Computed values

| Compound | Space group | Case | Theory | μ_n (photodiode) [cm² V⁻¹ s⁻¹] | Hole drift mobility in the photodiode [cm² V⁻¹ s⁻¹] |
|---|---|---|---|---|---|
| Zn4Se3S | P-43m | wavelength: 405, thickness: 500, diameter: 20, bias: 1.2, gap: HSE06, bands: semilocal | AMSET (on r2SCAN's bands) | 420.1 | 38.5 |
| monoclinic Ba₂Ag₂ThSe₅ | No. 12 | - | AMSET (on HSE06's bands) | 22.4 | 17.2 |
| RbPaO3 | Pm-3m | - | AMSET (on r2SCAN's bands) | 2.2 | 58.4 |
| MgCrO4 | Cmcm | - | AMSET (on r2SCAN's bands) | 4.8 | 7.4 |